Simulation summary

formula; symmetry; functional; onset of direct absorption at 10 per μm [eV]; direct absorption at 589 nm [per μm]; efficiency of an ideal solar cell 0.5 μm thick by direct absorption [%]
cubic Ga5Cs8H15; Fd-3, #203; r2SCAN shifted to the HSE06 gap; 3.90; 0.00; 1.4
Na3Tl3OsO8; C2/m; r2SCAN shifted to the HSE06 gap; 1.29; 34; 26.9
cubic CdNa6F8; Fm-3m, #225; r2SCAN shifted to the HSE06 gap; 8.12; 0.00; 0.0
cubic La2SrSe4; Fd-3m, #227; r2SCAN+rVV10 shifted to the HSE06 gap; 3.43; 0.00; 2.4
cubic ReLaK2O6; Fm-3m, #225; r2SCAN shifted to the HSE06 gap; 3.84; 0.00; 1.3